Calculated properties

HSE06+D3 predicts that tetragonal In₂SbAs in P4̄m2, no. 115 has a net spin moment of 0.00 μ_B/atom.
r2SCAN predicts that Ni4SnSiO8 in F-43m (at 8 GPa) has a net spin moment of 0.57 μ_B/atom.
r2SCAN predicts that NpIr3B2 in P6/mmm has a net spin moment of 0.64 μ_B/atom.
r2SCAN predicts that monoclinic Nb₁₂CrGa₅C₆ in Cm, no. 8 has a net spin moment of 0.00 μ_B/atom.
r²SCAN+rVV10 gives monoclinic tantalum triselenide in P2₁/m, no. 11 a net spin moment of 0.00 μ_B/atom.
r2SCAN predicts that triclinic Ba₁₆GdSc₁₅O₄₀ in P1, no. 1 (remark: the magnetic order is undecided) has a net spin moment of 0.10 μ_B/atom.
r²SCAN+U gives Y2FeSbO7 in Imma a net spin moment of 0.00 μ_B/atom.
r2SCAN gives trigonal Mg₁₇HgSi₉ in P31m, no. 157 a net spin moment of 0.00 μ_B/atom.
HSEsol gives tetragonal Rb₂Sn₄TeI₈ in I4/m, no. 87 a net spin moment of 0.00 μ_B/atom.
HSE06 predicts that monoclinic Al₂VO₄ in C2, no. 5 (remark: the magnetic order is undecided) has a net spin moment of 0.00 μ_B/atom.
r²SCAN+rVV10 predicts that cubic Cs₃Eu₄Cl₁₂ in Im3̄, no. 204 has a net spin moment of 1.42 μ_B/atom.
r2SCAN gives SrYScO4 in Pnma a net spin moment of 0.00 μ_B/atom.
r2SCAN gives TaNb6W3 in P21/m a net spin moment of 0.00 μ_B/atom.
r2SCAN predicts that orthorhombic Y₃CrB₇ in Cmcm, no. 63 has a net spin moment of 0.00 μ_B/atom.
r²SCAN+U gives triclinic Cu₃ZnFe₈O₁₆ in P1, no. 1 a net spin moment of 0.82 μ_B/atom.
r²SCAN+U predicts that monoclinic SrCu₁₀O₆ in C2, no. 5 has a net spin moment of 0.00 μ_B/atom.
r²SCANh predicts that tetragonal AgCuO₂ in I4₁/a, no. 88 has a net spin moment of 0.00 μ_B/atom.
r2SCAN gives tetragonal EuNi₂Ge₂ in I4/mmm, no. 139 a net spin moment of 0.00 μ_B/atom.
PBEsol gives Na2Ti3O7 in P21/m a net spin moment of 0.00 μ_B/atom.
PBEsol gives cubic V₆GaNi in Pm3̄, no. 200 (superlattice with 1/1 periodicity) a net spin moment of 0.17 μ_B/atom.
r2SCAN predicts that hexagonal Zr₆CoGe₂ in P6̄2m, no. 189 has a net spin moment of 0.10 μ_B/atom.
HSE06 gives Ta2O5 in P4/nmm a net spin moment of 0.00 μ_B/atom.
HSE06 predicts that GeS2 in I-42d has a net spin moment of 0.00 μ_B/atom.
HSE06+D3 gives orthorhombic K₂WS₄ in Pnma, no. 62 a net spin moment of 0.00 μ_B/atom.